DFT results

[Boltzmann equation in r²SCAN+U, with Mg's mass set to 87.6] MgNi2F6 in No. 162, temperature: 300, mass of: Mg, mass: 87.6 (remark: without scattering by spins): average lattice thermal conductivity at room temperature (BTE, r2SCAN+U) with the atomic mass of one element changed = 9.65 W m-1 K-1, phonon thermal conductivity κph in the best heat-conducting direction at room temperature with the mass of one atomic species altered (Boltzmann transport, r2SCAN with a Hubbard U correction) = 10.03 W m-1 K-1, lattice thermal conductivity along the least conductive direction at room temperature (BTE, r2SCAN+U, atomic mass of one element modified) = 8.88 W m-1 K-1, r²SCAN+U Boltzmann-transport phonon thermal conductivity anisotropy factor (maximum/minimum) at room temperature with one element's atomic mass altered = 1.13, average κL without isotope scattering at room temperature (r2SCAN+U BTE, one element's mass changed) = 9.83 W m-1 K-1, r²SCAN+U phonon BTE thermal conductivity in the a direction at room temperature with a modified mass for one atomic species = 10.03 W m-1 K-1